TlCuSe (thallium copper selenide) (space group P4/nmm) was studied in HSEsol, where its total magnetic moment per formula unit equals 0.00 μB.